DFT results

- RuWMoO₈ (ruthenium tungsten molybdenum oxide) in Cm, (100) plane strained biaxially by +1.5%, remaining dimensions unchanged: DFT (PBEsol) computed VBM–CBM gap 0.00 eV
- AgIn₃Sb₂Te₂ in P4̄m2, Cuᵢ defect: the study of a defect (r²SCAN+rVV10, against HSE06's band edges) defect formation enthalpy at mid-gap E_F under the growth conditions most favourable to the defect 0.78 eV, energy to form the interstitial from its elemental reservoir at a mid-gap Fermi level 0.78 eV
- Sr2ZnN2 in I4/mmm: r²SCAN + SOC (remark: The undoped crystal's own electrons and holes change the coefficient by 10 μV/K or more up to 10¹⁸ per cm³ at 900 K, and the second set's often at heavier doping and lower temperature too. Those values hang on the gap, and on giving electrons and holes the same relaxation time. r2SCAN usually makes a gap too narrow. HSE06 gives these bands a gap of 1.64 eV) intrinsic electrical conductivity divided by the relaxation time at 600 K 0.00017 ×10¹⁸ per Ω m s, intrinsic electrical conductivity divided by the relaxation time at 900 K 0.013 ×10¹⁸ per Ω m s
- SrDy₂CuO₅ (strontium dysprosium copper oxide) in Pnma: DFT (r2SCAN) (remark: 4f levels left out) computed direct band gap 1.64 eV
- CaIn₂P₂ (calcium indium phosphide) in P6₃/mmc: r²SCAN+rVV10 ΔE_f -0.77 eV/atom
- La₂NiSiN in P2₁/m: DFT (r2SCAN) CIELAB lightness L* 68, CIELAB a* -3, yellowness (b*) 1, C*_ab 3
- C₈H₁₅N₃O₃S in P1̄: r²SCAN+rVV10 energy above the convex hull 269 meV per atom, cohesive energy per atom 4.31 eV/atom, ρ_calc 1.46 g cm⁻³
- Co-Ir-Pd compound CoIr₂Pd in R3̄m, 193Ir Mössbauer spectrum: DFT (r2SCAN) Ir isomer shift relative to Ir metal 0.44 mm/s
- CsHF in I4/mmm: r²SCAN+rVV10 electron DOS mass m_de 1.3 mₑ, N_C (300 K) 3.7e+19 cm^-3, gap to the next-higher conduction band 0.37 eV, effective mass (holes) 2.5 mₑ, valence-band density-of-states effective mass 9.5 mₑ, valence band effective density of states N_v at 300 K 7.4e+20 cm^-3
- CaCo₂Mn₂O₈ (calcium cobalt manganese oxide) in Imm2: Boltzmann equation in r²SCAN+U (remark: without scattering by spins) κ_L,max/κ_L,min at 300 K from the r²SCAN+U phonon BTE 1.28, r2SCAN+U BTE phonon thermal conductivity κ_ph in the direction of poorest heat conduction at 300 K 9.83 W/m·K, average lattice thermal conductivity at 300 K from the Boltzmann transport equation with r2SCAN+U 10.84 W/m·K, r2SCAN+U direction-averaged lattice thermal conductivity κ_L for 20 nm grains at 300 K 4.32 W/m·K
- CoPdIrO₆ (cobalt palladium iridium oxide) in P3̄1c: r²SCAN+U DOS at E_F 0.090 per eV per atom
- scandium(III) telluride in C2/m: r²SCAN and r²SCAN+rVV10 highest polar LO phonon frequency 267 1/cm
- Sc-Rh-In-Al compound ScRhInAl₄ in P4/mmm: DFT (r2SCAN) number of electrons in occupied 5p states per In atom 2.3, band center ε_5p − E_F of occupied In states -3.57 eV, number of electrons in occupied 3p states per Al atom 2.1, band center ε_3p − E_F of occupied Al states -3.78 eV
- BiZnO2I in P21/m: r²SCAN+rVV10 average volume per atom 21.0 Å³/atom
- PbGe₈Si₃ in P3m1, at p = 1 GPa: DFT (PBEsol) lowest optical-branch frequency at the BZ center (negative for an imaginary mode) 28.30 1/cm
- aluminum monoselenide in P6₃/mmc, at a temperature of 300 K: r²SCAN+rVV10 median v_g (heat carriers, lowest-κ direction) 1.3 km/s, median lifetime of heat-carrying phonons along the direction of lowest thermal conductivity 44 ps
- Ca₄Mn₂Al₂O₁₁ (calcium manganese aluminum oxide) in Fmmm: r²SCAN+U pressure coefficient of the band gap dE_g/dP 9.7 meV/GPa, computed hydrostatic deformation potential of the gap (dE_g/dlnV) -1.60 eV, computed logarithmic volume derivative of the minimum direct bandgap -1.60 eV, log-log slope of magnetic moment versus volume 0.49, B 165 GPa
- Ge₂Sn₅Si in Cmm2, (001) plane strained biaxially by +3%, remaining dimensions unchanged: hybrid DFT (HSE06) computed VBM–CBM gap 0.00 eV
- Ti-Ni-Zn compound Ti₄Ni₂Zn₅ in P2/m: DFT (r2SCAN) ΔE_f -0.25 eV/atom
- RbKNaSb (rubidium potassium sodium antimonide) in F4̄3m: PBE0 average volume per atom 34.8 Å³/atom
- alpha″-Fe₈N, (001) surface plane, outermost layer half a layer of Fe, subsurface Fe: DFT (r2SCAN) μ_loc (topmost Fe atoms) 3.16 Bohr magnetons
- SrAgNiF₆ (strontium silver nickel fluoride) in P2₁/c: hybrid DFT (HSE06) computed VBM–CBM gap 1.76 eV
- Ba3ZnSb2O9 in P63/mmc, electrons: r²SCAN + SOC S (300 K, doping 1e+18 cm⁻³) -350 μV/K, S (300 K, doping 1e+19 cm⁻³) -164 μV/K, S (300 K, doping 1e+20 cm⁻³) -51 μV/K
- Rb2Nd2PaS6 in C2/m: r²SCAN+rVV10 average volume per atom 31.2 Å³/atom